Simulation summary

According to vdW-DF-C09, Tl4HClBr2 [P2/m] has a cell volume V (Z = 1) of 244.6 Å³ and a volume per atom of 30.57 Å³.
According to DFT-PBEsol, indium gold antimonide (InAu<sub>2</sub>Sb) [Pmma, orthorhombic] has a cell volume V of 179.7 Å³ and a number of formula units Z of 2.
At the rSCAN level, cesium rubidium calcium iodide (CsRbCaI<sub>4</sub>) [I4mm, tetragonal] shows a cell volume V (14 atoms) of 711.2 Å³.
At the DFT-PBEsol level, La2CoPdC [P4/mmm] shows a cell volume V (5 atoms) of 98.32 Å³.
At the PET-OMat-S (machine-learned potential) level, zirconium tungsten carbide (Zr<sub>2</sub>W<sub>2</sub>C<sub>3</sub>) [R-3m, rhombohedral] shows a cell volume V (hexagonal axes, 21 atoms) of 269.8 Å³ and a volume per atom of 12.85 Å³.
At the DFT-PBEsol level, the Cu-Hf compound CuHf [Pm-3m, cubic] shows a cell volume V (2 atoms) of 32.49 Å³.
According to rev-vdW-DF2, Ge<sub>2</sub>As<sub>2</sub>STe<sub>4</sub> [R3m, rhombohedral] has a cell volume V (hexagonal axes) of 720.4 Å³, a number of formula units Z of 3 and a volume per atom of 26.68 Å³.
According to DFT-PBEsol, the La-Gd-Cd compound LaGd<sub>3</sub>Cd<sub>12</sub> [P-6m2, hexagonal] has a cell volume V of 374.0 Å³ and a number of atoms in the cell of 16.
According to DFT-PBE, Ca2HfRuO6 [C2/m] has a cell volume V (20 atoms) of 248.5 Å³.
At the DFT-PBE level, wurtzite GaN [P63mc] shows a cell volume V of 47.09 Å³, a number of formula units Z of 2 and a volume per atom of 11.77 Å³.
At the DFT-r2SCAN level, Ba6Ga2O [P21/c] shows a cell volume V of 694.8 Å³ and a number of formula units Z of 2.
According to DFT-r2SCAN, MnZrGeN3 [P-1] has a cell volume V of 151.2 Å³ and a number of atoms in the cell of 12.
According to DFT-r2SCAN, Y<sub>6</sub>PSe<sub>2</sub>S<sub>3</sub> [C2/m, monoclinic] has a cell volume V (Z = 2) of 536.4 Å³.
At the DFT-PBEsol level, CsRbBr<sub>2</sub>F<sub>2</sub> [I4mm, tetragonal] shows a cell volume V of 338.6 Å³, a number of formula units Z of 2 and a volume per atom of 28.21 Å³.
At the DFT-r2SCAN level, rubidium rhodium hydride (Rb<sub>3</sub>RhH<sub>6</sub>) [Fm-3m, cubic] shows a cell volume V of 657.6 Å³ and a number of formula units Z of 4.
According to PBEsol0+SOC, gallium arsenide (GaAs) [P4<sub>2</sub>/mnm, tetragonal] has a cell volume V (Z = 4) of 187.8 Å³.